First-principles data

Task: estimate the HSE06 result for the (N_O + Sn_Hf) complex in monoclinic hafnium(IV) oxide (space group No. 14) (remark: the host may rearrange around N_O–Sn_Hf(+5)).
Answer: spin magnetic moment in the +5 charge state 0 μ_B